Task: estimate the optB86b-vdW result for CaScCu2Pb2 (P-3m1).
Answer: unit cell volume 131.7 Å³ and number of atoms in the cell 6

Task: estimate the PBEsol result for CdSnP2 (R3m).
Answer: unit cell volume (hexagonal axes, 12 atoms) 303.8 Å³

Task: estimate the PBEsol result for low quartz (SiO2).
Answer: unit cell volume (9 atoms) 115.5 Å³

Q: What does SevenNet-0 (machine-learned potential) give for Ti3WCo2 (P4/mmm)?
A: The unit cell volume (Z = 1) is 84.98 Å³ and the volume per atom is 14.16 Å³.

Task: estimate the r2SCAN result for alpha-MoSi2 (I4/mmm).
Answer: unit cell volume 80.16 Å³ and number of formula units Z 2

Q: What does r2SCAN give for Au5Ga2Ge2 (C2/m)?
A: The unit cell volume is 354.4 Å³ and the number of atoms in the cell is 18.

Q: What does PW91 give for LiCa2BiO4 (P4/mmm)?
A: The unit cell volume (8 atoms) is 120.6 Å³.

Task: estimate the r2SCAN result for Li7Al12 (F-43m).
Answer: unit cell volume 1448 Å³ and number of atoms in the cell 76

Q: What does OFR2 give for NaCl-type YbSe?
A: The unit cell volume is 188.8 Å³ and the number of formula units Z is 4.

Q: What does r2SCAN give for Pt5Ge (C2/m)?
A: The unit cell volume is 367.7 Å³ and the number of formula units Z is 4.

Q: What does SevenNet-l3i5 (machine-learned potential) give for Sc3TiAl2O9 (P4/mmm)?
A: The unit cell volume (15 atoms) is 156.0 Å³.

Q: What does r2SCAN give for Ag6ZnSn (Pmm2)?
A: The unit cell volume is 141.4 Å³ and the number of atoms in the cell is 8.